According to BLYP, IrRu [P-3m1] has a volume of the unit cell of 119.3 Å³ and a number of formula units Z of 4.

According to LDA, orthorhombic EuSi6 (europium silicide) [Cmcm, orthorhombic] has a cell volume V (Z = 4) of 500.1 Å³.